Ag2Zn2Ga (C2/c) was studied in r2SCAN meta-GGA, where its electric field gradient Vzz at Ag equals -0.92 ×10²¹ V/m², its quadrupole asymmetry parameter for silver equals 0.48, its electric field gradient Vzz at Zn equals 1.37 ×10²¹ V/m², its quadrupole asymmetry parameter for zinc equals 0.95, its abs(CQ) for Zn equals 4.04 MHz and its highest-frequency Zn NQR line equals 1.08 MHz.